Calculated properties

Task: estimate the PBE+D3 result for LaCeTe6 [Amm2] (remark: another spin order may be lower).
Answer: net moment 0.61 μB/formula unit

Task: estimate the r2SCAN+D4 result for CdS2O6F2 [P-3].
Answer: net moment 0.00 μB/formula unit

Q: What does PBEsol+SOC give for FeMnRb2C6N6 [Fm-3m] (remark: another spin order may be lower)?
A: The net moment is 5.00 μB/formula unit.

Task: estimate the DFT-PBE result for NiSiSe [P213].
Answer: net moment 0.00 μB/formula unit

Q: What does r2SCAN+rVV10 give for SrHf2O4F2 [Immm]?
A: The net moment is 0.00 μB/formula unit.

Q: What does DFT-HSE06 give for Cr2MgO4 [Fd-3m]?
A: The net moment is 0.00 μB/formula unit.

Q: What does DFT-r2SCAN give for Al4Co8MoNb3 [Pm-3m]?
A: The net moment is 8.99 μB/formula unit.

Task: estimate the LDA (VWN) result for CuMn2Cr [Fm-3m] (remark: doubtful; another spin order may be lower).
Answer: net moment 3.52 μB/formula unit

Task: estimate the DFT-r2SCAN result for Al7Cu2Y3 [R-3m].
Answer: net moment 0.00 μB/formula unit

Task: estimate the DFT-HSE06 result for GaFePdHf [F-43m] (remark: not the ground state).
Answer: net moment 1.73 μB/formula unit

Q: What does v2-sregTM give for RuGdSi [P4/nmm]?
A: The net moment is 7.50 μB/formula unit.

Task: estimate the DFT-r2SCAN result for kappa-Al2O3.
Answer: net moment 0.00 μB/formula unit